Computed values

## ordered Ge0.25Si0.75 (P2/m), -1.5% (010) biaxial strain
PBEsol results
strain energy: 5.667 meV atom⁻¹
average in-plane stress (tensile positive): -2.949 GPa

## Ni-Ag-In compound NiAg5In4 (C2/m), +1.2% (001) biaxial strain
HSE06 results
remark: doubtful
strain energy: 1.567 meV atom⁻¹

## C10H10F6ClN2P (C2/m), [100]–[010] shear strain: +3%
rVV10 results
strain energy: 0.050 meV atom⁻¹
shear stress: 0.043 GPa

## YSi2 (P6/mmm), +2.4% uniaxial strain along [1-100]
SCAN+rVV10 results
remark: doubtful
strain energy: -7.265 meV atom⁻¹

## ilmenite-type calcium tin oxide, -2% (0001) biaxial strain
PBEsol results
strain energy: 9.973 meV atom⁻¹
average in-plane stress (tensile positive): -6.072 GPa

## sodium lithium tin oxide (Na2Li2SnO4) (C2/m), +3% [100] uniaxial strain
LDA results
strain energy: 3.458 meV atom⁻¹
uniaxial tensile stress (negative in compression): 3.224 GPa

## NaCdPO4 (sodium cadmium orthophosphate) (I-4), +1.5% (100) biaxial strain
r2SCAN results
strain energy: 1.509 meV atom⁻¹
average in-plane stress (tensile positive): 1.038 GPa

## V2LiNaSe3S (C2/m), +3% (001) biaxial strain
PBEsol results
strain energy: 13.44 meV atom⁻¹
average in-plane stress (tensile positive): 4.015 GPa

## LiNbO3-type ZnGeO3 (R3c), -0.8% biaxial strain in the (11-20) plane
PET-OMat-S (machine-learned potential) results
strain energy: 1.251 meV atom⁻¹
average in-plane stress (tensile positive): -2.615 GPa

## ordered Hf0.2Ti0.8N (Immm), +0.5% [010] uniaxial strain
PET-OMat-S (machine-learned potential) results
strain energy: 0.335 meV atom⁻¹
uniaxial tensile stress (negative in compression): 2.164 GPa

## BN (boron nitride) (Fmm2), [001]–[100] shear strain: +4.5%
r2SCAN+rVV10 results
strain energy: 20.36 meV atom⁻¹
shear stress: 16.26 GPa

## Fe5PdNi6 (Cmmm), -3% uniaxial strain along [100]
MACE-MPA-0 (machine-learned potential) results
strain energy: 3.955 meV atom⁻¹
uniaxial tensile stress (negative in compression): -3.371 GPa